First-principles data

Formula; Symmetry; Theory; Cell volume [Å³]; Number of atoms in the cell
Ti2PtAl3; P63/mmc, #194; DFT-PBEsol; 184.6; 12